Calculated properties

crystal; symmetry; case; theory; remark; result
Cd2 Mg1 Te3; Cc; native Cd interstitial; r²SCAN+rVV10 with HSE06 band edges; further charges may be stable; "(+2/+1) level's depth below the conduction band minimum 0.60 eV; (+1/0) level relative to the valence band maximum 1.72 eV; (+1/0) level's depth below the conduction band minimum 0.43 eV"
Ba1 Mg2 P2; P-3m1; Mg-on-Ba antisite defect; r²SCAN+rVV10 with HSE06 band edges; further charges may be stable; (+2/0) level's depth below the conduction band minimum 1.72 eV